Simulation summary

Crystal	Space group	System	Method	Remark	Result	measured
rhombohedral HgGeF6	R-3m	keeping the HgHfF6 lattice	HSE06+BSE	-	binding energy of the first direct exciton 1.556 eV; n(589 nm) with excitonic effects 1.572	-
cubic Zn2CuNi	Fm-3m	-	r2SCAN	-	mean Ni Bader volume 12.6 Å^3; mean Cu Bader volume 12.1 Å^3; mean Zn Bader volume 11.7 Å^3	-
tetragonal Sn2ZnMgAs4	I-4	-	r2SCAN+rVV10 shifted to the HSE06 gap	-	calculated absorption onset energy minus bandgap 0.07 eV; optical absorption edge at 10 μm⁻¹ (direct transitions only) 2.09 eV; direct optical absorption coefficient α at λ = 589 nm 10 per μm; photovoltaic efficiency limit of a 0.5 μm film from direct optical transitions 28.5 %	-
monoclinic Pd4CoFe3	C2/m	-	r2SCAN	-	Vzz at the Co nucleus -3.52 ×10²¹ V/m²; electric field gradient asymmetry η at the cobalt nucleus 0.64; magnitude of CQ(Co) 35.8 MHz; position of the highest-frequency peak in the cobalt NQR spectrum 7.33 MHz	-
orthorhombic VNiTe2	Pmna	-	r2SCAN+rVV10	-	magnetic moment per atom 0.0 μB per atom	-
orthorhombic Re4ThP2	Cmmm	-	r2SCAN	-	mean Th Bader volume 20.1 Å^3; mean Re Bader volume 15.5 Å^3; mean P Bader volume 15.7 Å^3	-
orthorhombic CaBa2S3	Immm	-	r2SCAN	-	hole conductivity effective mass (directional harmonic mean) 0.619 mₑ	-
Pd (111)/ScPO4 (100) (zircon type) stack	-	-	r2SCAN+rVV10	this method failed a lab check: a work of adhesion's change between two substrates	W_sep 0.78 J/m²; interfacial work of adhesion (bounded above by 2γ of the metal) 0.78 J/m²; equilibrium wetting angle θeq 126 deg	-
Sc2O2S	P63/mmc	neutral O vacancy, O-rich	r2SCAN	-	formation energy before geometry optimization 6.42 eV; net moment change 0.0 μ_B	-
monoclinic BiSb15Br48	Cm	(22-1)-oriented surface	r2SCAN+rVV10	-	surface energy per unit area 0.2 J/m²	-
PrB6	Pm-3m	-	HSE06+D3	-	lattice constant a 4.095 Å	a = 4.132 Å (polycrystal)
tetragonal CuMg3Ba4	P4/mmm	-	PBEsol	-	DOS within ~0.2 eV of EF 1.010 states/eV per atom	-
monoclinic Y6Ge2As3Se	C2/m	-	r2SCAN	-	reflectivity (450 nm) 32 %; reflectivity (550 nm) 31 %; reflectivity (633 nm) 33 %; reflectivity (650 nm) 33 %	-
orthorhombic thallous tetrafluoroborate	Pnma	-	r2SCAN	-	highest phonon frequency ω_max 1152 cm⁻¹; maximum longitudinal phonon frequency at the Gamma point 1152 cm⁻¹; centroid of the phonon DOS 376 cm⁻¹; θD (from mean phonon frequency) 720 K; width of the widest forbidden frequency range between phonon bands 238 cm⁻¹; zero-point vibrational energy 69.8 meV per atom	-
orthorhombic perovskite OsCaO3	-	-	r2SCAN	-	largest local spin moment inside an integration sphere 0.94 μ_B; energy difference E_non-AM − EAM between the most stable non-altermagnetic and altermagnetic orders -2.0 meV per magnetic atom	-
tetragonal NbTa2Si2	P4/mbm	-	r2SCAN	metallic, and in good metals electrons carry most of the heat	electronic thermal conductivity from the Wiedemann–Franz law at 300 K 16 W/m-K; bulk/shear modulus ratio 1.71; compressional wave velocity 5.98 km/s; shear-wave speed cs 3.42 km/s; vm 3.80 km/s; TD 452 K; minimum lattice thermal conductivity κ_min 1.1 W/m-K	-
orthorhombic Mg4Cd4Se7Te	Pmm2	-	PBEsol	doubtful	hole conductivity effective mass (directional harmonic mean) 0.380 mₑ	-
triclinic Ba2As2TeO9	P-1	-	r2SCAN	-	cell volume per atom 17 Å³/atom	-
hexagonal germanium(II) telluride	P63mc	-	r2SCAN+rVV10	-	density 4.45 g/cm3; energy above the lowest-energy combination of other phases 156 meV per atom; cohesive energy Ec 3.18 eV atom⁻¹	GeTe (R3m): density = 6.19 g/cm³ (298 K), cohesive energy = 589 kJ/mol (heats of formation)
millerite (nickel sulphide)	R3m	(11-20)-oriented surface, 14.1 Å thin film	PBEsol	-	DOS within ~0.2 eV of EF 0.433 states/eV per atom	-
monoclinic TaBaNa5P4	Cc	-	r2SCAN+rVV10	-	E_above_hull 21 meV per atom; cohesive energy Ec 3.50 eV atom⁻¹; density 3.27 g/cm3; formation energy per atom including spin-orbit coupling -0.732 eV atom⁻¹	-
orthorhombic InCu3Ca4	Pmm2	-	r2SCAN	-	cell volume per atom 25 Å³/atom	-
triclinic Co2GeO3	P-1	-	r2SCAN+U	-	mean on-site force constant Φii of Co 160 N/m; mean on-site force constant Φii of Ge 261 N/m; mean on-site force constant Φii of O 182 N/m	-
CuBr (100) [F-43m]/AlAs (100) [F-43m] interface, lattice match 2	-	-	r2SCAN+rVV10 with HSE06 band edges	not checked against measurements	valence band offset of CuBr with respect to AlAs 0.34 eV; conduction band offset of CuBr with respect to AlAs 0.55 eV	-